Calculated properties

| Compound | Symmetry | System | Theory | a-axis lattice thermal conductivity of a single 100 nm grain [W/(m·K)] | κ_L along b in a single 100 nm grain [W/(m·K)] | Lattice thermal conductivity along the c axis within a single 100 nm grain [W/(m·K)] |
|---|---|---|---|---|---|---|
| ThGeO4 | I41/amd | at 600 K | DFT-r2SCAN | 3.9 | 3.9 | 4.2 |
| SrYAgTe3 | #62 | at a temperature of 300 K | r2SCAN+rVV10 | 0.53 | 1.4 | 0.61 |
| La3MnAlSe7 | #173 | at a temperature of 600 K | r2SCAN+rVV10 | 0.56 | 0.56 | 0.79 |
| MnGaAlSe4 | #82 | at a temperature of 300 K | r2SCAN+rVV10 | 2.9 | 2.9 | 4.1 |